Computed values

1. Zr4GaSi (space group P4/mcc): PBEsol volume of the conventional unit cell 231.2 Å³, number of formula units Z 2, volume per atom 19.26 Å³
2. Mg2Co5BeB2 (space group P4/mbm): r2SCAN volume of the conventional unit cell (20 atoms) 199.0 Å³
3. KNa2BiTe3 (space group P213): r2SCAN volume of the conventional unit cell 971.6 Å³, number of atoms in the cell 28, volume per atom 34.70 Å³
4. MnAl12 (space group Im-3): r²SCAN+rVV10 volume of the conventional unit cell (Z = 2) 404.8 Å³